We ran DFT-r2SCAN on La2Au2Ga3 (space group C2/m) and found that its reflectance (450 nm) is 53 %, its reflectance (550 nm) is 60 %, its reflectance (633 nm) is 58 % and its reflectance (650 nm) is 58 %.
We ran DFT-r2SCAN on A15 Nb3Pt (space group Pm-3n) and found that its reflectance (450 nm) is 67 %, its reflectance (550 nm) is 66 %, its reflectance (633 nm) is 64 % and its reflectance (650 nm) is 65 %.
When TbCd3 (space group P63/mmc) is calculated with DFT-r2SCAN, the reflectance (450 nm) is 55 %, the reflectance (550 nm) is 60 %, the reflectance (633 nm) is 63 % and the reflectance (650 nm) is 64 %.
We ran DFT-r2SCAN on La2Ir3PtGe4 (space group P-4m2) and found that its reflectance (450 nm) is 40 %, its reflectance (550 nm) is 45 %, its reflectance (633 nm) is 50 % and its reflectance (650 nm) is 52 %.